First-principles data

Crystal, Space group, Functional, Result
Cr3Rh3S8, P-1, r2SCAN, unit cell volume 230.0 Å³; number of formula units Z 1; volume per atom 16.43 Å³
D019 Ir₃W, -, vdW-DF2, unit cell volume 127.3 Å³; number of formula units Z 2
Hg₂Na₅, C2/c, PBE, unit cell volume (28 atoms) 864.1 Å³; volume per atom 30.86 Å³
Ga₂V, P6₄22, MACE-MPA-0 (machine-learned potential), unit cell volume (Z = 3) 135.4 Å³
Ba₂Cu₃Se₂Te₂, I4/mmm, r2SCAN, unit cell volume 491.6 Å³; number of atoms in the cell 18
CuP₃Si₂, Cc, r2SCAN, unit cell volume (24 atoms) 427.9 Å³; volume per atom 17.83 Å³
La2B4O9, P-1, r2SCAN, unit cell volume 309.6 Å³; number of atoms in the cell 30
HfO₆Ti₂, I4/mmm, MACE-MPA-0 (machine-learned potential), unit cell volume (18 atoms) 178.3 Å³; volume per atom 9.907 Å³
beta-AlCo, -, r2SCAN, unit cell volume (2 atoms) 22.65 Å³
BaSe₄V, P4/nbm, r2SCAN, unit cell volume (12 atoms) 397.1 Å³; volume per atom 33.09 Å³
CaCuSn3, Cmmm, r2SCAN, unit cell volume 499.6 Å³; number of atoms in the cell 20; volume per atom 24.98 Å³
CuInSSe, R3m, PBE, "unit cell volume (hexagonal axes, Z = 3) 282.0 Å³"